Computed values

Crystal, Space group, Functional, Volume of the unit cell (12 atoms) [Å³]
MnAlGe, Pnma, PET-OMat-S (machine-learned potential), 158.3